{"compound": "Hg2Mo2As3PSe4", "space_group": "Pm", "method": "a fit to the RPA's screening (on r²SCAN's bands)", "reciprocal screening length [Å⁻¹]": 1.26}
{"compound": "P2Cl4", "space_group": "P-1", "method": "a fit to the RPA's screening (on r²SCAN's bands)", "reciprocal screening length [Å⁻¹]": 1.24}